Mg2Rh3Sn2 (R-3m) by r2SCAN -> Drude plasma energy ħΩ_p 4.90 eV, square root of the mean-square Fermi velocity 5.18 ×10⁵ m/s, ρλ 12.2 ×10⁻¹⁶ Ω m², ħω_p,min 3.25 eV, ħω_p (max) 5.54 eV, ρλ along the most favorable axis 9.84 ×10⁻¹⁶ Ω m²
Zr2Pd3Au2 (C2/m) by r2SCAN -> stiffness matrix element C44 84.2 GPa, stiffness matrix element C55 63.8 GPa, stiffness matrix element C66 86.6 GPa, stiffness matrix element C15 -13.0 GPa, stiffness matrix element C25 5.2 GPa, stiffness matrix element C35 -3.8 GPa
F-43m ZnTe(100) on I-42d CdSnAs2(100), fit 3 by r²SCAN+rVV10 with HSE06 band edges (remark: not checked against measurements) -> valence band offset E_v(ZnTe) − E_v(CdSnAs2) -0.51 eV, conduction band offset E_c(ZnTe) − E_c(CdSnAs2) 1.33 eV
BaAg2Ge2 (I4/mmm) by r2SCAN -> lowest Γ-point phonon frequency excluding acoustic modes (imaginary reported as negative) 46.09 cm^-1
xenotime YPO4 (I41/amd), positive charge carriers (holes) by HSE06 + SOC -> maximum S²σ/τ at 300 K 14 ×10¹⁰ W/(m K² s), maximum S²σ/τ at 600 K 44 ×10¹⁰ W/(m K² s), maximum S²σ/τ at 900 K 62 ×10¹⁰ W/(m K² s)
NbO2 (P21/c) by r²SCAN shifted to the HSE06 gap -> static refractive index n(0) 3.28, high-frequency dielectric constant 10.8, refractive index n (λ = 589 nm) 2.45, double refraction at long wavelengths 0.834, birefringence (λ = 589 nm) 1.034, energy at which direct absorption first reaches 1 per micrometre 1.20 eV; vs experiment: NbO2 (low-temperature tetragonal, I41/a): electronic permittivity 7.4 (along c, 298 K, IR reflectance oscillator fit)
Pb5MnSb2O11 (Cmcm) by r²SCAN+U shifted to the HSE06 gap -> theoretical optical absorption onset relative to E_g 0.79 eV, energy at which direct absorption first reaches 10 per micrometre 3.97 eV, absorption coefficient at 589 nm from direct transitions 0.00 per μm, ideal PCE at 0.5 μm absorber thickness (direct transitions only) 3.4 %
SO2F2 (P41212) by r²SCAN+rVV10 -> electron mass m* in the basal (ab) plane 0.71 m_0, electron effective mass along [001] 0.73 m_0
Sc6Ge2PTe3 (C2/m) by r2SCAN -> resistivity–mean free path product along the worst axis 41.9 ×10⁻¹⁶ Ω m²
Sc2NbZn (P4/mmm), -1.2% biaxial strain in the (100) plane by HSE06 -> lowest Γ-point phonon frequency excluding acoustic modes (imaginary reported as negative) 132.9 cm^-1
In3Te (R-3m) by r²SCAN+rVV10 -> formation enthalpy -0.17 eV/atom
TaNb2Sn (P4/mmm) by r2SCAN -> abs. cross section per particle volume (small sphere in water, 400–700 nm) 11 μm²/μm³, abs. cross section per particle volume (small sphere in water, 700–1350 nm) 3.8 μm²/μm³
Mn3CrS6 (R-3) by r2SCAN -> formation enthalpy -0.89 eV/atom
Ca2MgBeSb2H2 (P3m1), m/n superlattice, m = 3, n = 3 by BLYP (remark: doubtful: it includes the strain energy of another functional's geometry) -> formation enthalpy -0.57 eV/atom
La2AlSi2 (Pbam) by r2SCAN -> cell volume per atom 24.2 Å³ per atom
C12H18Cl2N2O2 (P-1) by r²SCAN+rVV10 -> m_h at 18° to the (001) plane normal 12 m_0, effective hole mass 14° away from the [110] direction 20 m_0